Simulation summary

| crystal | symmetry | system | theory | remark | result |
|---|---|---|---|---|---|
| LaPSe | #62 | - | r2SCAN+rVV10 | - | K/μ 1.72; speed of sound (longitudinal) 4.69 km s⁻¹; transverse speed of sound 2.69 km s⁻¹; mean sound speed 2.98 km s⁻¹; θD 305 K; minimum phonon thermal conductivity 0.66 W m⁻¹ K⁻¹ |
| BaCa2YPd | #123 | - | r²SCAN | - | hull distance 91 meV per atom; E_coh per atom 3.16 eV per atom; volumetric mass density 3.65 g/cm³ |
| SrPt6Al12 | R-3m | - | r²SCAN | - | DOS at the Fermi level (SOC included) 0.12 per eV per atom |
| V5FeRu4 | P4/mmm | - | r2SCAN+SOC | - | spin magnetization 0.10 T |
| WO2 | #225 | - | r2SCAN+U shifted to the HSE06 gap | - | α at 589 nm (direct transitions only) 0.00 per μm; ideal PCE at 0.5 μm absorber thickness (direct transitions only) 0.1 % |
| KAg2NpBr8 | #2 | - | r2SCAN+U | - | computed VBM–CBM gap 0.0 eV |
| Zr(PO4)F | C2/c | - | r²SCAN | - | mean net atomic charge of Zr from Bader analysis 2.84 e; mean net atomic charge of P from Bader analysis 3.91 e; mean net atomic charge of O from Bader analysis -1.50 e; mean net atomic charge of F from Bader analysis -0.76 e |
| MgTa2S4 | Imm2 | at 300 K | r²SCAN | - | median mean free path of heat carriers 68 nm; v_median of heat-carrying phonons 3.1 km s⁻¹; median τph (heat carriers) 23 ps |
| La3Rh7Ir2 | #166 | - | r²SCAN | - | CIELAB lightness L* 83; colour parameter a* 1; CIELAB b* 3; CIELAB chroma C* 3 |
| β-Zn2V2O7 | C2/m | - | GLLB-SC | doubtful | electron band mass 2.14 m₀ |
| defect chalcopyrite MnGa2Se4 | - | (100) surface, outermost layer half a plane of Se, subsurface MnGa2 | r²SCAN | - | surface energy σ 0.5 J m-2 |
| NiHf2S4 | #8 | valence-band holes | r2SCAN+SOC | The undoped crystal's own electrons and holes change the coefficient by 10 μV/K or more up to 10¹⁸ per cm³ at 300 K, up to 10¹⁹ at 600 K and up to 10²⁰ at 900 K, and the second set's often at heavier doping and lower temperature too. Those values, of which some even have their sign reversed, hang on the gap, and on giving electrons and holes the same relaxation time. r2SCAN usually makes a gap too narrow. HSE06 gives these bands a gap of 0.88 eV | 900 K Seebeck coefficient when doped to 1e+18 carriers per cubic centimeter -50 uV/K; 900 K Seebeck coefficient when doped to 1e+19 carriers per cubic centimeter -14 uV/K; 900 K Seebeck coefficient when doped to 1e+20 carriers per cubic centimeter 174 uV/K; 900 K Seebeck coefficient when doped to 1e+21 carriers per cubic centimeter 131 uV/K |